crystal	space group	method	result
Zn3CdTe4	Pmm2	Stillinger-Weber (force field)	unit cell volume 237.6 Å³; number of formula units Z 1
L12 ScPt3	Pm-3m	MS2	unit cell volume 61.68 Å³; number of atoms in the cell 4